Within DFT (r2SCAN), hexagonal FeSn2 [P6_222] (wavelength: 555, thickness: 200) is found to have a minimum ħω_p over polarizations of 3.59 eV, an ωp,mid/ωp,max (principal values) of 1, a reflectance at 555 nm of 58 %, a Q_LSP (−ε′/ε″) at 555 nm of 0.11, a CIE L* of 80.6 and a colour coordinate a* of 1.